Computed values

Co2Dy2Sn (space group Immm) | DFT (r2SCAN) | unit-cell volume (10 atoms): 198.5 Å³ | volume per atom: 19.85 Å³
Se2Si (space group Ibam) | PET-OMAD-S+D3(BJ) (machine-learned potential) | volume of the conventional unit cell (Z = 4): 295.8 Å³